CaCuF6 (R-3, rhombohedral), biaxially strained by +1.6% in the (0001) plane, cell otherwise fixed
functional: SevenNet-l3i5 (machine-learned potential)
lowest q = 0 optical phonon frequency ν_opt (minus sign if imaginary): 87.60 cm⁻¹

Ni9GeSb2 (P4/mmm, tetragonal), [001] axis strained by -3%, remaining dimensions unchanged
functional: DFT-LDA
calculated band gap: 0.0 eV

Sc6MgZr (P4/mmm)
functional: r²SCAN
maximum spin moment within an atomic sphere: 0.54 μ_B

Hf2CrMn2Fe (C2/m, monoclinic)
functional: MACE-MPA-0 (machine-learned potential)
Voigt–Reuss–Hill shear modulus: 61.51 GPa
isotropic Young's modulus in the Voigt–Reuss–Hill (VRH) scheme: 164.8 GPa
polycrystalline Poisson's ratio ν (Hill average): 0.340
longitudinal acoustic velocity (polycrystalline average): 4.809 km/s
aggregate shear-wave velocity V_S: 2.368 km/s
Debye temperature from elastic constants: 324.6 K

La2ScNi3Ge4 (P-4m2, tetragonal)
functional: r²SCAN
V_zz at the La nucleus: 5.99 ×10²¹ V/m²
η of the EFG at La: 0.53
absolute value of the nuclear quadrupole coupling constant of lanthanum: 29.8 MHz
highest La NQR frequency: 6.20 MHz
V_zz at the Sc nucleus: -0.55 ×10²¹ V/m²
η of the EFG at Sc: 0.00

Bi8Se9 (R-3m, rhombohedral), dilute Si solute
functional: r²SCAN+rVV10
remark: it replaces Bi
heat of solution ΔH_sol at the solubility limit: 1.21 eV
volume change: -15.2 Å³ per solute atom

MgSn2 (R32, rhombohedral), Zn(Mg), 1 out of 8
functional: HSE
remark: doubtful: it includes the strain energy of another functional's geometry
substitution energy: 0.5 eV

CaAuCuSi2 (I-4m2, tetragonal)
functional: HSE
remark: without LO-TO splitting
maximum zone-center phonon frequency (no LO-TO splitting): 439 cm⁻¹